When MgMn5S3Se3 [P3m1] is calculated with DFT (PBE), the unit-cell volume (12 atoms) is 291.9 Å³.

When Ag3ZnF7 [Cm] is calculated with r2SCAN meta-GGA, the unit-cell volume (22 atoms) is 298.5 Å³ and the volume per atom is 13.57 Å³.

We ran DFT (PBEsol) on L12 Pd3Au and found that its unit-cell volume (Z = 1) is 60.51 Å³.

We ran r2SCAN meta-GGA on Mg3ZnO4 [Cmmm] and found that its unit-cell volume is 150.4 Å³ and its number of atoms in the cell is 16.

When Al5PAs4 [R3m] is calculated with SevenNet-0+D3(BJ) (machine-learned potential), the unit-cell volume (hexagonal axes) is 666.7 Å³, the number of atoms in the cell is 30 and the volume per atom is 22.22 Å³.

We ran DFT (PBEsol) on Ge7C [P3m1] and found that its unit-cell volume (Z = 1) is 160.9 Å³.

We ran r²SCAN+rVV10 on NaPt2Se3 [P63mc] and found that its unit-cell volume is 533.0 Å³, its number of atoms in the cell is 24 and its volume per atom is 22.21 Å³.

When TiPdGe [P-62m] is calculated with MS2, the unit-cell volume (Z = 3) is 138.1 Å³.